Calculations on CoRh2Pt9 in P4/mmm with r²SCAN yield a Co spin moment magnitude (with SOC) of 2.31 μB and a Rh spin moment magnitude (with SOC) of 0.09 μB.